Computed values

formula & space group & system & theory & remark & total magnetic moment per atom [μ_B/atom] \\
\hline
CuRhVO$_{6}$ & P-42$_{1}$m & - & r²SCAN & - & 0.00 \\
CsCaTiCl$_{6}$ & C2 & - & r2SCAN+U+rVV10 & - & 0.11 \\
MnPdPt$_{2}$O$_{6}$ & Cmmm & - & r2SCAN+rVV10 & not the ground state & 0.50 \\
ordered Ba$_{1.5}$Sr$_{0.5}$Cu & C2/m & - & r2SCAN+rVV10 & - & 0.04 \\
NiRhIr$_{2}$ & I-4m2 & - & r²SCAN & - & 0.30 \\
rock-salt MnO & Fm-3m & - & HSE06 & - & 0.00 \\
Ti$_{4}$RhCo(110) & P4/mmm & film 8.5 angstroms in thickness & r²SCAN & - & 0.24 \\
TeSO$_{5}$ & P-1 & - & r²SCAN & - & 0.00 \\
La$_{2}$CoZnIn & P4/mmm & - & r²SCAN & - & 0.00 \\
Ti$_{3}$Ir$_{2}$Au & P4/mmm & - & r²SCAN & - & 0.27 \\
WRe$_{6}$Ir & P-6m2 & - & r²SCAN & - & 0.00 \\
Ni$_{2}$Ir & P-6m2 & - & HSE06 & - & 0.84 \\
Zn$_{8}$RhTi$_{7}$N$_{16}$ & P1 & - & r²SCAN & the magnetic order is undecided & 0.03 \\
TiMnRh$_{4}$Zn$_{2}$ & P4/mmm & - & r²SCAN & - & 0.00 \\
KAgSe & Cmcm & - & r2SCAN+rVV10 & - & 0.00 \\
IrNiPd4 & Amm2 & - & MS-PBEl & - & 0.37 \\
Ba$_{2}$Mg$_{3}$O$_{5}$ & Pmmn & - & r²SCAN & - & 0.00 \\
AgMn3(H2AsO4)(AsO4)2 & C2/c & - & r2SCAN+U & - & 0.00 \\
EuTaSe4 & C2/c & - & PBEsol & - & 1.07 \\
Ca$_{2}$PtGaO$_{6}$ & P2$_{1}$/c & - & r²SCAN & - & 0.00 \\
Ti$_{2}$O$_{3}$(TeO$_{3}$) & P1 & - & r2SCAN+rVV10 & - & 0.00 \\
CoAgZn$_{6}$ & P-6m2 & - & r²SCAN & - & 0.00 \\
ScGe$_{3}$As$_{5}$ & P2$_{1}$/m & - & r2SCAN+rVV10 & - & 0.00 \\
Gd$_{2}$PdAuSe$_{5}$ & P2$_{1}$/m & - & r2SCAN+rVV10 & the magnetic order is undecided & 0.00 \\
LaYPt$_{4}$Ni$_{6}$ & Immm & ferromagnetic (010) planes stacked antiferromagnetically & r²SCAN & doubtful & 0.00 \\
MnPd$_{5}$As & P4/mmm & - & PBEsol & not the ground state & 0.00 \\
Al$_{2}$TiBr$_{8}$ & Pnnm & - & r2SCAN+U+rVV10 & - & 0.00 \\
Ti$_{3}$CoPt & P2$_{1}$/m & - & r²SCAN & - & 0.00 \\
C-type Y$_{2}$O$_{3}$ & - & - & r2SCANh & - & 0.00 \\
Ni16Si31B & I-43m & - & r²SCAN & - & 0.00 \\
SrSiTeO$_{6}$ & P312 & - & r²SCAN & - & 0.00 \\
lithiated spinel LCO & - & - & r2SCAN+U & - & 0.00 \\